Computed values

Crystal & Symmetry & System & Theory & Result \\
\hline
Li$_2$MgS$_2$ & #164 & $\mathrm{P_{S}}$ defect & r²SCAN+rVV10, against HSE06's band edges & defect's donor level, below the conduction-band bottom 4.00 eV; dopant's acceptor level above the valence-band top 1.47 eV; defect's deepest level, from the nearer band edge 1.47 eV \\
Y$_2$BrF$_5$ & #14 & $\mathrm{V_{Br}}$ defect & r²SCAN+rVV10, against HSE06's band edges & defect's donor level, below the conduction-band bottom 1.88 eV; defect's acceptor level, above the valence-band top 5.15 eV; defect's deepest level, from the nearer band edge 1.88 eV \\
SrMg$_2$N$_2$ & #164 & $\mathrm{H_{i}}$ defect & r²SCAN, against HSE06's band edges & defect's donor level, below the conduction-band bottom 0.65 eV; interstitial hydrogen's acceptor level above the valence-band top 2.26 eV; defect's deepest level, from the nearer band edge 0.65 eV \\
antifluorite Li2Te & Fm-3m & Li vacancy & r²SCAN, against HSE06's band edges & defect's donor level, below the conduction-band bottom 3.20 eV; defect's acceptor level, above the valence-band top 0.60 eV; defect's deepest level, from the nearer band edge 0.60 eV \\